DFT results

Within rVV10, Li2ThBr6 in P-31m is found to have a unit cell volume (Z = 1) of 263.9 Å³ and a volume per atom of 29.33 Å³.
Zn2Pd3PtSi4 in C2 was studied in DFT-PBEsol, where its volume of the conventional unit cell equals 315.7 Å³ and its number of atoms in the cell equals 20.
scheelite-type barium molybdate was studied in DFT-r2SCAN, where its volume of the conventional unit cell (24 atoms) equals 401.9 Å³.
Within PET-OMat-S (machine-learned potential), In5PSb4 in R3m is found to have a conventional cell volume (hexagonal axes) of 1034 Å³, a number of atoms in the cell of 30 and a volume per atom of 34.48 Å³.
Within r²SCAN+rVV10, Cs4CeY3S8 in R-3m is found to have a cell volume V (hexagonal axes) of 1409 Å³ and a number of atoms in the cell of 48.
Within r²SCAN+rVV10, MgSn5Si4Te12 in P312 is found to have a unit-cell volume of 714.3 Å³, a number of atoms in the cell of 22 and a volume per atom of 32.47 Å³.
Within DFT-PBE, ZrWP2O2 in Cm is found to have a cell volume V (Z = 4) of 454.3 Å³ and a volume per atom of 18.93 Å³.
Within DFT-PBEsol, rutile stannic oxide is found to have a cell volume V of 73.45 Å³ and a number of formula units Z of 2.
chalcopyrite zinc tin nitride was studied in DFT-PBEsol, where its volume of the conventional unit cell equals 214.5 Å³ and its number of formula units Z equals 4.
Within DFT-r2SCAN, Al3C2N in R-3m is found to have a unit cell volume (hexagonal axes) of 394.2 Å³ and a number of atoms in the cell of 36.
Within EAM (force field), Ni2AuCu in P4mm is found to have a unit cell volume (Z = 1) of 51.23 Å³.
Within DFT-PBEsol, WOs3 in Pmmn is found to have a cell volume V (Z = 2) of 114.6 Å³.
La2CdSi in Pmmm was studied in MACE-MPA-0 (machine-learned potential) (remark: doubtful: it relaxed to a cell whose proportions differ from the given one's by over 8%), where its unit cell volume equals 111.5 Å³ and its number of atoms in the cell equals 4.
Within DFT-r2SCAN, Sn7Ge3 in P1 is found to have a unit cell volume of 625.8 Å³, a number of formula units Z of 2 and a volume per atom of 31.29 Å³.
InGaNSb in Pmn2_1 was studied in PET-OMat-S (machine-learned potential) (remark: doubtful: it relaxed to a cell whose proportions differ from the given one's by over 8%), where its cell volume (Z = 2) equals 167.9 Å³.
Ni3AgPb2Bi in Cm was studied in DFT-PBEsol, where its volume of the conventional unit cell equals 258.1 Å³ and its number of atoms in the cell equals 14.
Within DFT-r2SCAN, halite (table salt) is found to have a unit cell volume (8 atoms) of 175.0 Å³.
Within r²SCAN+rVV10, Tl2BaPaSe4 in P2/m is found to have a unit cell volume (Z = 1) of 258.1 Å³ and a volume per atom of 32.26 Å³.
Within MACE-MPA-0 (machine-learned potential), SrPbHf2O6 in P4/nbm is found to have a unit cell volume (Z = 2) of 281.0 Å³.
Within PET-OMat-S (machine-learned potential), BaAgBi in P6_3/mmc is found to have a unit cell volume of 206.2 Å³, a number of atoms in the cell of 6 and a volume per atom of 34.36 Å³.
Within DFT-r2SCAN, V4Cr in R-3m is found to have a unit cell volume (hexagonal axes, Z = 3) of 192.0 Å³.
ScTaO4 in P-4m2 was studied in DFT (LDA), where its unit cell volume (Z = 1) equals 60.29 Å³.
Within SevenNet-0+D3(BJ) (machine-learned potential), Ge2CO2 in I-4m2 is found to have a conventional cell volume (Z = 2) of 119.3 Å³.
Within optB86b-vdW, Al2GeI8 in C2/m is found to have a unit cell volume (Z = 2) of 874.9 Å³.
Within PET-OMat-S (machine-learned potential), In3AlSb4 in Amm2 is found to have a unit cell volume (16 atoms) of 558.2 Å³ and a volume per atom of 34.89 Å³.
Within vdW-DF3-opt1, AgBi3S6 in P-1 is found to have a unit-cell volume of 241.0 Å³ and a number of atoms in the cell of 10.
Within DFT-r2SCAN, SnGe4C7 in P3m1 is found to have a volume of the conventional unit cell of 139.9 Å³, a number of atoms in the cell of 12 and a volume per atom of 11.66 Å³.
Within LAK, Cu2ZnSiS4 (copper zinc silicon sulfide) in Pmn2_1 is found to have a unit cell volume of 299.8 Å³, a number of formula units Z of 2 and a volume per atom of 18.74 Å³.
Within vdW-DF, HfSnPtS6 in P312 is found to have a cell volume of 218.0 Å³ and a number of atoms in the cell of 9.
Zn3SSe2 in P3m1 was studied in Stillinger-Weber (force field), where its unit cell volume equals 131.1 Å³ and its number of formula units Z equals 1.
Within DFT-r2SCAN, VO (vanadium monoxide) in P6_3/mmc is found to have a unit cell volume (Z = 2) of 38.28 Å³ and a volume per atom of 9.570 Å³.
Ge3Si in P3m1 was studied in DFT-PBEsol, where its volume of the conventional unit cell (4 atoms) equals 87.92 Å³.